As2 Mg3 (space group R-3c, no. 167) by DFT-r2SCAN -> calculated aV (lowest direct gap) 3.37 eV, bulk modulus 48.7 GPa
Ba3 O9 Sr1 Ta2 (space group P-3m1, no. 164) by DFT-r2SCAN -> calculated aV (lowest direct gap) -0.77 eV, bulk modulus 105 GPa